{"formula": "manganese cobalt sulfide (MnCoS2)", "sg": "#115", "case": "2D form, 1 layer", "xc": "PBEsol+DMFT", "electronic heat capacity coefficient [mJ/(mol K²)]": 12.448}
{"formula": "thallium titanium oxide (Tl2TiO3)", "sg": "#62", "xc": "r²SCAN", "vib. entropy (50 K) [J/(mol K)]": 40.2, "vib. entropy (100 K) [J/(mol K)]": 83.4, "vib. entropy (200 K) [J/(mol K)]": 147.6, "vib. entropy (298 K) [J/(mol K)]": 194.4, "vib. entropy (600 K) [J/(mol K)]": 288.6, "vib. entropy (1000 K) [J/(mol K)]": 362.4}
{"formula": "CuSn with Zn on 2 of 10 Cu sites and In on 5 of 10 Sn sites", "xc": "r²SCAN", "volume change on formation from the elements [%]": -2.78, "enthalpy of formation from the elements [eV/atom]": -0.0346, "energy above the convex hull of competing phases [eV/atom]": 0.017}
{"formula": "HfTi3Bi intermetallic", "sg": "#12", "xc": "r²SCAN", "hull distance [meV per atom]": 6, "cohesive energy [eV/atom]": 4.69, "DOS at E_F [per eV per atom]": 0.48, "bare Sommerfeld coefficient [mJ/(mol K²)]": 5.65, "density [g/cm³]": 8.73, "E_form (SOC) [eV/atom]": -0.130}
{"formula": "Nb2Ni7 intermetallic", "sg": "#12", "xc": "r²SCAN", "hull distance [meV per atom]": 8, "cohesive energy [eV/atom]": 5.29, "DOS at E_F [per eV per atom]": 0.66, "bare Sommerfeld coefficient [mJ/(mol K²)]": 14.04, "density [g/cm³]": 9.27}
{"formula": "Fe3Ni4 intermetallic", "sg": "#139", "xc": "r²SCAN", "hull distance [meV per atom]": 84, "cohesive energy [eV/atom]": 4.69, "DOS at E_F [per eV per atom]": 0.75, "bare Sommerfeld coefficient [mJ/(mol K²)]": 12.32, "density [g/cm³]": 8.53}
{"formula": "Nb3Zn intermetallic", "sg": "#221", "xc": "PBEsol+DMFT", "electronic heat capacity coefficient [mJ/(mol K²)]": 14.924}
{"formula": "Ni6AuZn2 intermetallic", "sg": "#12", "xc": "r²SCAN", "hull distance [meV per atom]": 57, "cohesive energy [eV/atom]": 3.87, "DOS at E_F [per eV per atom]": 0.93, "bare Sommerfeld coefficient [mJ/(mol K²)]": 19.62, "density [g/cm³]": 10.64, "E_form (SOC) [eV/atom]": -0.067}
{"formula": "YPd8Ag2 intermetallic", "sg": "#12", "xc": "r²SCAN", "hull distance [meV per atom]": 11, "cohesive energy [eV/atom]": 4.22, "DOS at E_F [per eV per atom]": 0.61, "bare Sommerfeld coefficient [mJ/(mol K²)]": 15.7, "density [g/cm³]": 10.8}
{"formula": "Rb2Cm3O6", "sg": "#12", "xc": "r²SCAN", "hull distance [meV per atom]": 42, "cohesive energy [eV/atom]": 5.49, "DOS at E_F [per eV per atom]": 0.69, "bare Sommerfeld coefficient [×10⁻⁴ k_B/K per atom]": 1.97, "density [g/cm³]": 7.69, "total magnetization [μB per formula unit]": 20}
{"formula": "PtPd intermetallic", "sg": "#194", "xc": "PBEsol+DMFT", "electronic heat capacity coefficient [mJ/(mol K²)]": 8.596}
{"formula": "ScZrCu4Ga2 intermetallic", "sg": "#187", "xc": "r²SCAN", "hull distance [meV per atom]": 22, "cohesive energy [eV/atom]": 4.26, "DOS at E_F [per eV per atom]": 0.35, "bare Sommerfeld coefficient [mJ/(mol K²)]": 6.64, "density [g/cm³]": 7.27}